First-principles data

* Fr₂Tl₂I₃Br (#6), ε_[001] = -1%, uniaxial: HSE06 largest Tl–ligand distance in the first coordination shell 3.676 angstrom